Calculated properties

α-Al2O3 (R-3c), lanthanum incorporated on the aluminum sublattice neighboring a missing aluminum atom by r2SCAN meta-GGA (remark: La_Al–v_Al(+2) can rearrange into a lower defect; the host may rearrange around La_Al–v_Al(+2); La_Al–v_Al can rearrange into a lower defect; the host may rearrange around v_Al(+1); v_Al can rearrange into a lower defect) => binding energy for (La_Al–V_Al) (q = +2) formed from La_Al (q = +1) + V_Al (q = +1) (positive = bound) 1.24 eV
monoclinic ZrO2, gallium incorporated on the zirconium sublattice neighboring titanium incorporated on the zirconium sublattice by HSE06 hybrid DFT (remark: the host may rearrange around Ga_Zr–Ti_Zr(+2); the host may rearrange around Ga_Zr(+1); a level of Ga_Zr–Ti_Zr may be missing) => binding energy for (Ga_Zr–Ti_Zr) (q = +2) formed from Ga_Zr (q = +1) + Ti_Zr (q = +1) (positive = bound) 0.22 eV